Calculated properties

crystal; symmetry; functional; result
ScNi2 on Si(111); -; r²SCAN; interface energy per unit area -0.36 J m-2
Ir9FeZr2; P4/mmm, no. 123; r²SCAN; net magnetization 0.26 Bohr magnetons per atom
Al2Au5Ag; Immm, no. 71; r²SCAN; "V_zz(Ag) 3.10 ×10²¹ V/m²; V_zz(Al) 2.81 ×10²¹ V/m²; EFG asymmetry parameter η at the Al site 0.34; magnitude of e²qQ/h at the Al site 9.95 MHz; highest-frequency Al NQR line 2.92 MHz"
Ta3ScCa4N8; R-3m, no. 166; r²SCAN; "closest Ta–N contact distance 2.15 Å; closest Sc–N contact distance 2.23 Å; closest Ca–N contact distance 2.40 Å"